First-principles data

K3PuSb2Se6 [C2/m] / r²SCAN+rVV10 / volume: 29.3 Å³/atom